DFT results

derived from HSE06, and from the study of doping limits (r2SCAN, against HSE06's band edges) run on MgTiN2 (R-3m) finished: span between the two doping limits = 0.76 eV